| compound | space group | case | theory | n_BSE(589 nm) |
|---|---|---|---|---|
| orthorhombic beryllium silicon nitride | - | at 5 GPa | HSE06+BSE | 2.153 |
| Li₂H₆PtO₆ | P-3, no. 147 | -2.25% biaxial strain in the (0001) plane, other dimensions held | G0W0+BSE | 1.835 |